compound, space group, theory, result
YCu2, P6/mmm, r²SCAN, Y 4d projected DOS at the Fermi level (states/eV per Y atom) 0.83; Cu 3d projected DOS at the Fermi level (states/eV per Cu atom) 0.068
monoclinic Cu2Tl2SeS3, "C2, No. 5", r²SCAN, Tl 6s projected DOS at the Fermi level (states/eV per Tl atom) 0.00; Tl 6p projected DOS at the Fermi level (states/eV per Tl atom) 0.001; Cu 3d projected DOS at the Fermi level (states/eV per Cu atom) 0.028; Se 4p projected DOS at the Fermi level (states/eV per Se atom) 0.020; S 3p projected DOS at the Fermi level (states/eV per S atom) 0.017
monoclinic Al11FeLa, "C2/m, No. 12", r²SCAN, La 5d projected DOS at the Fermi level (states/eV per La atom) 0.55; La 4f projected DOS at the Fermi level (states/eV per La atom) 0.14; Fe 3d projected DOS at the Fermi level (states/eV per Fe atom) 0.94; Al 3p projected DOS at the Fermi level (states/eV per Al atom) 0.21
SnNb2Te4, P21/c, r2SCAN+rVV10, Sn 5s projected DOS at the Fermi level (states/eV per Sn atom) 0.002; Sn 5p projected DOS at the Fermi level (states/eV per Sn atom) 0.013; Nb 4d projected DOS at the Fermi level (states/eV per Nb atom) 0.065; Te 5s projected DOS at the Fermi level (states/eV per Te atom) 0.001; Te 5p projected DOS at the Fermi level (states/eV per Te atom) 0.010
trigonal Zr2Sc4S9, "P-3c1, No. 165", r²SCAN, Sc 3d projected DOS at the Fermi level (states/eV per Sc atom) 0.43; Zr 4d projected DOS at the Fermi level (states/eV per Zr atom) 0.81; S 3p projected DOS at the Fermi level (states/eV per S atom) 0.039
Sr2PtAl7, P-4m2, r²SCAN, Sr 4d projected DOS at the Fermi level (states/eV per Sr atom) 0.41; Pt 5d projected DOS at the Fermi level (states/eV per Pt atom) 0.25; Al 3p projected DOS at the Fermi level (states/eV per Al atom) 0.26
tetragonal CrW8, "I4/mmm, No. 139", r²SCAN, W 5d projected DOS at the Fermi level (states/eV per W atom) 0.31; Cr 3d projected DOS at the Fermi level (states/eV per Cr atom) 0.60
trigonal In2TaTi3, "P-3m1, No. 164", r²SCAN, Ti 3d projected DOS at the Fermi level (states/eV per Ti atom) 1.04; Ta 5d projected DOS at the Fermi level (states/eV per Ta atom) 0.67; In 5s projected DOS at the Fermi level (states/eV per In atom) 0.006; In 5p projected DOS at the Fermi level (states/eV per In atom) 0.12
tetragonal CuHfP2, "P4/nmm, No. 129", r²SCAN, Hf 5d projected DOS at the Fermi level (states/eV per Hf atom) 0.66; Cu 3d projected DOS at the Fermi level (states/eV per Cu atom) 0.060; P 3p projected DOS at the Fermi level (states/eV per P atom) 0.13
orthorhombic MnYB4, "Pbam, No. 55", r²SCAN, Y 4d projected DOS at the Fermi level (states/eV per Y atom) 0.22; Mn 3d projected DOS at the Fermi level (states/eV per Mn atom) 0.81; B 2p projected DOS at the Fermi level (states/eV per B atom) 0.11
monoclinic Pd3NiTiZrHfAs4, "Pm, No. 6", r²SCAN, As 4p projected DOS at the Fermi level (states/eV per As atom) 0.063
L12 Al3Hf, -, r²SCAN, Hf 5d projected DOS at the Fermi level (states/eV per Hf atom) 0.72; Al 3p projected DOS at the Fermi level (states/eV per Al atom) 0.18
tetragonal Ga6Ir4Ca, "I-42m, No. 121", r²SCAN, Ca 3d projected DOS at the Fermi level (states/eV per Ca atom) 0.26; Ir 5d projected DOS at the Fermi level (states/eV per Ir atom) 0.47; Ga 4s projected DOS at the Fermi level (states/eV per Ga atom) 0.057; Ga 4p projected DOS at the Fermi level (states/eV per Ga atom) 0.51
rhombohedral Ni4MgP2, "R-3m, No. 166", r²SCAN, Ni 3d projected DOS at the Fermi level (states/eV per Ni atom) 0.58; P 3p projected DOS at the Fermi level (states/eV per P atom) 0.44
rhombohedral OsU3Cs2O12, "R-3m, No. 166", r²SCAN, U 6d projected DOS at the Fermi level (states/eV per U atom) 0.002; U 5f projected DOS at the Fermi level (states/eV per U atom) 3.06; Os 5d projected DOS at the Fermi level (states/eV per Os atom) 0.016; O 2p projected DOS at the Fermi level (states/eV per O atom) 0.002
tetragonal Pt6FeV, "P4/mmm, No. 123", r²SCAN, V 3d projected DOS at the Fermi level (states/eV per V atom) 0.95; Fe 3d projected DOS at the Fermi level (states/eV per Fe atom) 0.58; Pt 5d projected DOS at the Fermi level (states/eV per Pt atom) 0.64
trigonal TiZr3As2P2, "P3m1, No. 156", r²SCAN, Zr 4d projected DOS at the Fermi level (states/eV per Zr atom) 0.49; Ti 3d projected DOS at the Fermi level (states/eV per Ti atom) 0.71; As 4s projected DOS at the Fermi level (states/eV per As atom) 0.005; As 4p projected DOS at the Fermi level (states/eV per As atom) 0.045; P 3p projected DOS at the Fermi level (states/eV per P atom) 0.030
trigonal Ir3Zr2Sc, "P-3m1, No. 164", r²SCAN, Sc 3d projected DOS at the Fermi level (states/eV per Sc atom) 0.40; Zr 4d projected DOS at the Fermi level (states/eV per Zr atom) 0.63; Ir 5d projected DOS at the Fermi level (states/eV per Ir atom) 0.84
monoclinic Y4GeTe2Se, "P2/m, No. 10", r2SCAN+rVV10, Y 4d projected DOS at the Fermi level (states/eV per Y atom) 0.58; Ge 4s projected DOS at the Fermi level (states/eV per Ge atom) 0.004; Ge 4p projected DOS at the Fermi level (states/eV per Ge atom) 0.091; Te 5s projected DOS at the Fermi level (states/eV per Te atom) 0.003; Te 5p projected DOS at the Fermi level (states/eV per Te atom) 0.079; Se 4p projected DOS at the Fermi level (states/eV per Se atom) 0.048
monoclinic Sb3Te2S8, "C2/m, No. 12", r2SCAN+rVV10, Sb 5s projected DOS at the Fermi level (states/eV per Sb atom) 0.010; Sb 5p projected DOS at the Fermi level (states/eV per Sb atom) 0.14; Te 5s projected DOS at the Fermi level (states/eV per Te atom) 0.007; Te 5p projected DOS at the Fermi level (states/eV per Te atom) 0.35; S 3p projected DOS at the Fermi level (states/eV per S atom) 0.091
ω-Fe, -, r²SCAN, Fe 3d projected DOS at the Fermi level (states/eV per Fe atom) 0.55
orthorhombic Al2Ag5Sr, "Immm, No. 71", r²SCAN, Sr 4d projected DOS at the Fermi level (states/eV per Sr atom) 0.65; Ag 4d projected DOS at the Fermi level (states/eV per Ag atom) 0.060; Al 3p projected DOS at the Fermi level (states/eV per Al atom) 0.70
orthorhombic PdIrTa, "Cmcm, No. 63", r²SCAN, Ta 5d projected DOS at the Fermi level (states/eV per Ta atom) 0.43; Ir 5d projected DOS at the Fermi level (states/eV per Ir atom) 0.22; Pd 4d projected DOS at the Fermi level (states/eV per Pd atom) 0.079
orthorhombic Ir5RhCr6, "Immm, No. 71", r²SCAN, Cr 3d projected DOS at the Fermi level (states/eV per Cr atom) 1.17; Rh 4d projected DOS at the Fermi level (states/eV per Rh atom) 0.73; Ir 5d projected DOS at the Fermi level (states/eV per Ir atom) 0.86